Calculated properties

HSE06+D3 gives Bi2Se4Sn (space group R-3m) a net magnetic moment per f.u. of 0.00 Bohr magnetons.

r2SCAN predicts that Ga7Mn5Zr (space group Imm2) has a net magnetic moment per f.u. of 0.00 Bohr magnetons.

HSEsol predicts that Br2Cl3Cs2Pd (space group P4/mmm) has a net magnetic moment per f.u. of 0.00 Bohr magnetons.

r2SCAN gives CoGa2Mg (space group P21/c) (remark: the magnetic order is undecided) a net magnetic moment per f.u. of 0.00 Bohr magnetons.